Formula; Symmetry; Theory; Remark; Result
WYbF6; Fm-3m, no. 225; PBEsol; -; "unit cell volume 595.6 Å³; number of atoms in the cell 32"
InMn2WB4; Pmmm, no. 47; r2SCAN; doubtful; unit cell volume (Z = 1) 80.91 Å³
Mg2TiSn3O10; Cm; rigid-ion Morse (force field); -; unit cell volume (32 atoms) 404.5 Å³
Ni26IrPt4AuGe30BAs; Pm; r2SCAN; -; unit cell volume (Z = 1) 883.8 Å³
PdZr2Sb3; P-4m2, no. 115; r2SCAN; -; unit cell volume (Z = 1) 135.1 Å³
Ni3S; Cmcm, no. 63; r2SCAN; -; unit cell volume (16 atoms) 186.3 Å³
Rb2SrBeH6; P21; r2SCAN; -; "unit cell volume 1303 Å³; number of atoms in the cell 80"
LiHS (lithium hydrosulfide); Pmc2_1, no. 26; LDA; -; "unit cell volume 173.7 Å³; number of formula units Z 4"
BiLi2NaBr6; R-3, no. 148; PBEsol; -; unit cell volume (hexagonal axes, Z = 3) 863.8 Å³
double perovskite barium calcium tungstate; Fm-3m, no. 225; PBEsol; -; "unit cell volume 585.6 Å³; number of formula units Z 4; volume per atom 14.64 Å³"
Sn4Cu3Au; P-3m1, no. 164; PBEsol; -; unit cell volume (8 atoms) 154.5 Å³
Ga2Al5N4Bi3; R3m, no. 160; r2SCAN; -; "unit cell volume (hexagonal axes) 749.0 Å³; number of formula units Z 3; volume per atom 17.83 Å³"
BaBeCl4; I41/a; r2SCAN; -; "unit cell volume 615.1 Å³; number of atoms in the cell 24; volume per atom 25.63 Å³"
cubic lanthanum aluminate; -; PBEsol; -; "unit cell volume 53.81 Å³; number of formula units Z 1"
LiAlS2 (lithium aluminum disulfide); I-42d, no. 122; PET-OMAD-S (machine-learned potential); -; "unit cell volume (Z = 4) 312.5 Å³; volume per atom 19.53 Å³"
Ir4RuFe3; Pmma, no. 51; r2SCAN; -; "unit cell volume 214.9 Å³; number of atoms in the cell 16"
SnO2; Fddd; MACE-MPA-0 (machine-learned potential); -; "unit cell volume 1127 Å³; number of atoms in the cell 48"
Mo4HfSc; F-43m, no. 216; optB88-vdW; -; "unit cell volume 431.1 Å³; number of atoms in the cell 24"
Ca2Ag5Al5; Pmmm; r2SCAN; -; unit cell volume (12 atoms) 232.3 Å³
Cu7Rh; Fm-3m, no. 225; r2SCAN; -; "unit cell volume 378.2 Å³; number of formula units Z 4; volume per atom 11.82 Å³"
AlGa3Sr; I4mm, no. 107; r2SCAN; -; "unit cell volume (10 atoms) 212.9 Å³; volume per atom 21.29 Å³"
PdPtSi2; P2_1/m, no. 11; r2SCAN; -; unit cell volume (Z = 2) 119.4 Å³
CsAg5Te3; P42/mnm; r2SCAN+rVV10; -; "unit cell volume 971.6 Å³; number of atoms in the cell 36; volume per atom 26.99 Å³"
SnCd3Se4; Pm-3m, no. 221; PET-OMAD-S (machine-learned potential); -; "unit cell volume 185.4 Å³; number of formula units Z 1"